DFT results

CrBe₂RbF₈ (R3̄, #148) was studied in r2SCAN+U, where its energy above the convex hull equals 6 meV/atom and its ρ equals 3.17 g/cc.

Co₂P₂O₇ (P1̄, #2) was studied in r2SCAN+U, where its energy above the convex hull equals 8 meV/atom and its ρ equals 4.07 g/cc.